{"compound": "rhombohedral CaO6PbTi2", "space_group": "R3m", "method": "PET-MAD-S 1.6 (machine-learned potential)", "unit cell volume (hexagonal axes) [Å³]": 360.7, "number of formula units Z": 3}
{"compound": "rhombohedral GaP", "space_group": "R-3m", "method": "GFN1-xTB (tight binding)", "unit-cell volume (hexagonal axes) [Å³]": 282.6, "number of formula units Z": 6}